Calculated properties

ZrRh<sub>4</sub>Ga<sub>3</sub> intermetallic in R-3m by r2SCAN meta-GGA => elastic constant C<sub>11</sub> 271 GPa, elastic constant C<sub>12</sub> 181 GPa, elastic constant C<sub>13</sub> 151 GPa, elastic constant C<sub>33</sub> 301 GPa, elastic constant C<sub>44</sub> 24.2 GPa, elastic constant C<sub>14</sub> -34.0 GPa
potassium chromium oxide (K<sub>2</sub>Cr<sub>4</sub>O<sub>13</sub>) in Pc by r2SCAN meta-GGA => elastic constant C<sub>44</sub> 10.6 GPa, elastic constant C<sub>55</sub> 10.6 GPa, elastic constant C<sub>66</sub> 3.9 GPa, elastic constant C<sub>15</sub> -0.4 GPa, elastic constant C<sub>25</sub> -2.0 GPa, elastic constant C<sub>35</sub> -0.3 GPa
Ca<sub>2</sub>MgAu<sub>2</sub>Ga<sub>3</sub> intermetallic in Cm by r2SCAN meta-GGA => elastic constant C<sub>44</sub> 54.0 GPa, elastic constant C<sub>55</sub> 32.2 GPa, elastic constant C<sub>66</sub> 30.7 GPa, elastic constant C<sub>15</sub> -0.5 GPa, elastic constant C<sub>25</sub> 6.9 GPa, elastic constant C<sub>35</sub> 7.3 GPa
V<sub>2</sub>Pd<sub>9</sub>Al intermetallic in P4/mmm by r2SCAN meta-GGA => elastic constant C<sub>11</sub> 243 GPa, elastic constant C<sub>12</sub> 155 GPa, elastic constant C<sub>13</sub> 155 GPa, elastic constant C<sub>33</sub> 240 GPa, elastic constant C<sub>44</sub> 105 GPa, elastic constant C<sub>66</sub> 108 GPa
magnesium titanium oxide (MgTi<sub>2</sub>O<sub>5</sub>) in P2<sub>1</sub> by r2SCAN meta-GGA => elastic constant C<sub>44</sub> 92.9 GPa, elastic constant C<sub>55</sub> 62.9 GPa, elastic constant C<sub>66</sub> 82.5 GPa, elastic constant C<sub>15</sub> -8.1 GPa, elastic constant C<sub>25</sub> 9.3 GPa, elastic constant C<sub>35</sub> 18.0 GPa
neodymium iridium boride (NdIr<sub>4</sub>B<sub>4</sub>) in P4<sub>2</sub>/n by r2SCAN meta-GGA => elastic constant C<sub>11</sub> 338 GPa, elastic constant C<sub>12</sub> 184 GPa, elastic constant C<sub>13</sub> 192 GPa, elastic constant C<sub>33</sub> 421 GPa, elastic constant C<sub>44</sub> 88.6 GPa, elastic constant C<sub>66</sub> 93.6 GPa
Ni<sub>6</sub>IrZn intermetallic in P4/mmm by r2SCAN meta-GGA => elastic constant C<sub>11</sub> 298 GPa, elastic constant C<sub>12</sub> 166 GPa, elastic constant C<sub>13</sub> 175 GPa, elastic constant C<sub>33</sub> 288 GPa, elastic constant C<sub>44</sub> 141 GPa, elastic constant C<sub>66</sub> 136 GPa
Li<sub>2</sub>SeO<sub>3</sub> in P-1 by r2SCAN+rVV10 => elastic constant C<sub>11</sub> 47.6 GPa, elastic constant C<sub>12</sub> 37.0 GPa, elastic constant C<sub>13</sub> 10.5 GPa, elastic constant C<sub>22</sub> 130 GPa, elastic constant C<sub>23</sub> 16.1 GPa, elastic constant C<sub>33</sub> 34.7 GPa